Calculated properties

r²SCAN run on ordered Mg0.5Zn0.5Hf0.5Zr0.5 in P4mm finished: shear modulus = 41.6 GPa, Young's modulus = 107 GPa, Poisson ratio = 0.28, density = 7.39 g/cm³, hydrostatic bulk modulus = 81.2 GPa, universal anisotropy index = 1.5
r²SCAN run on Sc3Ag2Ga in P4/mmm finished: shear modulus = 38.2 GPa, Young's modulus = 100 GPa, Poisson ratio = 0.31, density = 5.96 g/cm³, hydrostatic bulk modulus = 88.0 GPa, universal anisotropy index = 1.3
r²SCAN run on SrGa in P-1 finished: shear modulus = 19.2 GPa, Young's modulus = 48.2 GPa, Poisson ratio = 0.26, density = 4.44 g/cm³, hydrostatic bulk modulus = 32.7 GPa, universal anisotropy index = 1.5
r²SCAN run on Sr2AgIrO6 in P-1 finished: shear modulus = 27.4 GPa, Young's modulus = 75.2 GPa, Poisson ratio = 0.37, density = 6.91 g/cm³, hydrostatic bulk modulus = 92.2 GPa, universal anisotropy index = 3.3